First-principles data

Sc5Co4Pt [P4/mmm]
functional: PBEsol+DMFT
electronic specific heat coefficient: 29.05 mJ/(mol K²)